tetragonal MnSn2O6 [#136], at T = 300 K; r2SCAN+U; lattice thermal conductivity: 29 W/(m K); isotopically pure lattice thermal conductivity: 31 W/(m K); lattice thermal conductivity in 100 nm grains: 14 W/(m K); lattice thermal diffusivity: 11 mm²/s; isochoric heat capacity: 2.71 MJ/(m³ K); heat capacity weighted anharmonic linewidth percent of frequency: 0.78
rhombohedral GeP2Se6 [#146], at T = 600 K; r2SCAN+rVV10; lattice thermal conductivity (a): 1.8 W/(m K); lattice thermal conductivity (b): 1.8 W/(m K); lattice thermal conductivity (c): 0.50 W/(m K)
orthorhombic Ba2ScAlS5 [#36], at T = 300 K; r2SCAN+rVV10; lattice thermal conductivity (a): 4.6 W/(m K); lattice thermal conductivity (b): 1.5 W/(m K); lattice thermal conductivity (c): 2.0 W/(m K)
Ba2TaN3 [C2/c], at 600 K; DFT (r2SCAN); lattice thermal conductivity (a): 1.4 W/(m K); lattice thermal conductivity (b): 0.96 W/(m K); lattice thermal conductivity (c): 1.0 W/(m K)
monoclinic La2Ti2O7 [#12], at T = 300 K; DFT (r2SCAN); lattice thermal conductivity: 3.8 W/(m K); isotopically pure lattice thermal conductivity: 3.8 W/(m K); lattice thermal conductivity in 100 nm grains: 3.0 W/(m K); lattice thermal diffusivity: 1.9 mm²/s; isochoric heat capacity: 1.97 MJ/(m³ K); heat capacity weighted anharmonic linewidth percent of frequency: 3.0
hexagonal WCo7 [#187], at T = 600 K; DFT (r2SCAN) (remark: metallic, and in good metals electrons carry most of the heat; by PBEsol, their part is 27 W/(m K) at 300 K; the lattice part leaves out scattering by electrons, so may be too high); lattice thermal conductivity: 4.1 W/(m K); isotopically pure lattice thermal conductivity: 4.1 W/(m K); lattice thermal conductivity in 100 nm grains: 3.5 W/(m K); lattice thermal diffusivity: 1.1 mm²/s; isochoric heat capacity: 3.66 MJ/(m³ K); heat capacity weighted anharmonic linewidth percent of frequency: 2.1
monoclinic ScGaAl2O6 [#15], at T = 600 K; DFT (r2SCAN); lattice thermal conductivity: 4.6 W/(m K); isotopically pure lattice thermal conductivity: 4.6 W/(m K); lattice thermal conductivity in 100 nm grains: 3.6 W/(m K); lattice thermal diffusivity: 1.3 mm²/s; isochoric heat capacity: 3.51 MJ/(m³ K); heat capacity weighted anharmonic linewidth percent of frequency: 3.5
tetragonal GaCrSbO6 [#102], at T = 600 K; r2SCAN+U; lattice thermal conductivity (a): 7.3 W/(m K); lattice thermal conductivity (b): 7.3 W/(m K); lattice thermal conductivity (c): 7.5 W/(m K)
NaFeO2 [P41212], at 300 K; r2SCAN+U; lattice thermal conductivity (a): 3.4 W/(m K); lattice thermal conductivity (b): 3.4 W/(m K); lattice thermal conductivity (c): 5.0 W/(m K)
orthorhombic Ba2La4CuPtO10 [#65], at T = 600 K; DFT (r2SCAN); lattice thermal conductivity: 1.6 W/(m K); isotopically pure lattice thermal conductivity: 1.6 W/(m K); lattice thermal conductivity in 100 nm grains: 1.5 W/(m K); lattice thermal diffusivity: 0.62 mm²/s; isochoric heat capacity: 2.56 MJ/(m³ K); heat capacity weighted anharmonic linewidth percent of frequency: 7.4
monoclinic Mg2Ge3O8 [#12], at T = 600 K; DFT (r2SCAN); lattice thermal conductivity: 8.7 W/(m K); isotopically pure lattice thermal conductivity: 8.8 W/(m K); lattice thermal conductivity in 100 nm grains: 6.1 W/(m K); lattice thermal diffusivity: 2.4 mm²/s; isochoric heat capacity: 3.63 MJ/(m³ K); heat capacity weighted anharmonic linewidth percent of frequency: 3.2
hexagonal Ru7B3 [#186], at T = 600 K; DFT (r2SCAN) (remark: metallic, and in good metals electrons carry most of the heat; by r2SCAN, their part is 5.3 W/(m K) at 300 K; the lattice part leaves out scattering by electrons, so may be too high); lattice thermal conductivity (a): 2.0 W/(m K); lattice thermal conductivity (b): 2.0 W/(m K); lattice thermal conductivity (c): 2.4 W/(m K)
monoclinic ordered Cd0.5Zn0.5Te0.5Se0.5 [#9], at T = 300 K; r2SCAN+rVV10; lattice thermal conductivity (a): 4.8 W/(m K); lattice thermal conductivity (b): 4.7 W/(m K); lattice thermal conductivity (c): 4.9 W/(m K)
tetragonal Ti3Ni4Bi4 [#121], at T = 300 K; DFT (r2SCAN); lattice thermal conductivity: 7.9 W/(m K); isotopically pure lattice thermal conductivity: 8.0 W/(m K); lattice thermal conductivity in 100 nm grains: 3.8 W/(m K); lattice thermal diffusivity: 4.0 mm²/s; isochoric heat capacity: 1.99 MJ/(m³ K); heat capacity weighted anharmonic linewidth percent of frequency: 0.50
TiGeTe6 [C2/m], at 600 K; r2SCAN+rVV10; lattice thermal conductivity (a): 0.28 W/(m K); lattice thermal conductivity (b): 1.9 W/(m K); lattice thermal conductivity (c): 0.40 W/(m K)
trigonal BaBiAsO6 [#149], at T = 300 K; DFT (r2SCAN); lattice thermal conductivity (a): 5.4 W/(m K); lattice thermal conductivity (b): 5.4 W/(m K); lattice thermal conductivity (c): 3.4 W/(m K)
triclinic Sm3(BO3)S3 [#2], at T = 600 K; DFT (r2SCAN); lattice thermal conductivity: 1.7 W/(m K); isotopically pure lattice thermal conductivity: 1.7 W/(m K); lattice thermal conductivity in 100 nm grains: 1.3 W/(m K); lattice thermal diffusivity: 0.76 mm²/s; isochoric heat capacity: 2.19 MJ/(m³ K); heat capacity weighted anharmonic linewidth percent of frequency: 4.8
orthorhombic Ca3Mn2O7 [#36], at T = 600 K; r2SCAN+U; lattice thermal conductivity: 2.8 W/(m K); isotopically pure lattice thermal conductivity: 2.8 W/(m K); lattice thermal conductivity in 100 nm grains: 2.4 W/(m K); lattice thermal diffusivity: 0.80 mm²/s; isochoric heat capacity: 3.48 MJ/(m³ K); heat capacity weighted anharmonic linewidth percent of frequency: 5.3
orthorhombic Ba4InNbO8 [#65], at T = 300 K; DFT (r2SCAN); lattice thermal conductivity: 3.0 W/(m K); isotopically pure lattice thermal conductivity: 3.0 W/(m K); lattice thermal conductivity in 100 nm grains: 2.2 W/(m K); lattice thermal diffusivity: 1.4 mm²/s; isochoric heat capacity: 2.14 MJ/(m³ K); heat capacity weighted anharmonic linewidth percent of frequency: 3.5
tetragonal HoBi2O4Br [#123], at T = 600 K; DFT (r2SCAN); lattice thermal conductivity: 3.2 W/(m K); isotopically pure lattice thermal conductivity: 3.2 W/(m K); lattice thermal conductivity in 100 nm grains: 2.7 W/(m K); lattice thermal diffusivity: 1.4 mm²/s; isochoric heat capacity: 2.30 MJ/(m³ K); heat capacity weighted anharmonic linewidth percent of frequency: 6.3
tetragonal Hf2Ni2InBi [#122], at T = 600 K; DFT (r2SCAN); lattice thermal conductivity (a): 6.3 W/(m K); lattice thermal conductivity (b): 6.3 W/(m K); lattice thermal conductivity (c): 5.8 W/(m K)
monoclinic IrBr3 [#12], at T = 300 K; r2SCAN+rVV10; lattice thermal conductivity: 6.5 W/(m K); isotopically pure lattice thermal conductivity: 6.6 W/(m K); lattice thermal conductivity in 100 nm grains: 3.8 W/(m K); lattice thermal diffusivity: 4.3 mm²/s; isochoric heat capacity: 1.51 MJ/(m³ K); heat capacity weighted anharmonic linewidth percent of frequency: 0.69
ThCl4 [I41/a], at 600 K; r2SCAN+rVV10; lattice thermal conductivity: 1.0 W/(m K); isotopically pure lattice thermal conductivity: 1.0 W/(m K); lattice thermal conductivity in 100 nm grains: 0.81 W/(m K); lattice thermal diffusivity: 0.66 mm²/s; isochoric heat capacity: 1.55 MJ/(m³ K); heat capacity weighted anharmonic linewidth percent of frequency: 6.1
monoclinic Cu2SO4 [#15], at T = 300 K; DFT (r2SCAN); lattice thermal conductivity: 1.2 W/(m K); lattice thermal conductivity in 100 nm grains: 1.1 W/(m K); isochoric heat capacity: 2.25 MJ/(m³ K)
trigonal Li2HfF6 [#162], at T = 300 K; DFT (r2SCAN); lattice thermal conductivity: 3.3 W/(m K); isotopically pure lattice thermal conductivity: 3.3 W/(m K); lattice thermal conductivity in 100 nm grains: 2.8 W/(m K); lattice thermal diffusivity: 1.1 mm²/s; isochoric heat capacity: 3.16 MJ/(m³ K); heat capacity weighted anharmonic linewidth percent of frequency: 5.0
rhombohedral Cu2O3 [#167], at T = 300 K; DFT (r2SCAN); lattice thermal conductivity (a): 27 W/(m K); lattice thermal conductivity (b): 27 W/(m K); lattice thermal conductivity (c): 31 W/(m K)
Ti3O3N2 [Cmc21], at 300 K; DFT (r2SCAN); lattice thermal conductivity (a): 9.1 W/(m K); lattice thermal conductivity (b): 7.5 W/(m K); lattice thermal conductivity (c): 8.5 W/(m K)
CaMg2Ga2N4 [Cm], at 300 K; DFT (r2SCAN); lattice thermal conductivity: 9.9 W/(m K); isotopically pure lattice thermal conductivity: 10 W/(m K); lattice thermal conductivity in 100 nm grains: 6.4 W/(m K); lattice thermal diffusivity: 4.0 mm²/s; isochoric heat capacity: 2.51 MJ/(m³ K); heat capacity weighted anharmonic linewidth percent of frequency: 1.3
trigonal Ac2O3 [#164], at T = 300 K; DFT (r2SCAN); lattice thermal conductivity: 3.8 W/(m K); isotopically pure lattice thermal conductivity: 3.8 W/(m K); lattice thermal conductivity in 100 nm grains: 2.9 W/(m K); lattice thermal diffusivity: 1.9 mm²/s; isochoric heat capacity: 1.99 MJ/(m³ K); heat capacity weighted anharmonic linewidth percent of frequency: 3.3
tetragonal SrRhGe3 [#107], at T = 600 K; DFT (r2SCAN) (remark: metallic, and in good metals electrons carry most of the heat; by r2SCAN, their part is 26 W/(m K) at 300 K; the lattice part leaves out scattering by electrons, so may be too high); lattice thermal conductivity: 1.8 W/(m K); isotopically pure lattice thermal conductivity: 1.8 W/(m K); lattice thermal conductivity in 100 nm grains: 1.5 W/(m K); lattice thermal diffusivity: 0.86 mm²/s; isochoric heat capacity: 2.04 MJ/(m³ K); heat capacity weighted anharmonic linewidth percent of frequency: 3.5
NbIrSn [F-43m], at 300 K; DFT (r2SCAN); lattice thermal conductivity: 20 W/(m K); isotopically pure lattice thermal conductivity: 21 W/(m K); lattice thermal conductivity in 100 nm grains: 11 W/(m K); lattice thermal diffusivity: 10 mm²/s; isochoric heat capacity: 1.97 MJ/(m³ K); heat capacity weighted anharmonic linewidth percent of frequency: 0.37
CdI2-type VI2, at T = 300 K; r2SCAN+U+rVV10; lattice thermal conductivity: 7.9 W/(m K); isotopically pure lattice thermal conductivity: 7.9 W/(m K); lattice thermal conductivity in 100 nm grains: 5.3 W/(m K); lattice thermal diffusivity: 6.5 mm²/s; isochoric heat capacity: 1.23 MJ/(m³ K); heat capacity weighted anharmonic linewidth percent of frequency: 0.90